Crystal & Symmetry & Functional & Cell volume [Å³] & Number of atoms in the cell \\
\hline
orthorhombic hafnium titanium carbide (HfTiC) & Pmn2$_1$, #31 & BEEF-vdW & 89.10 & 6 \\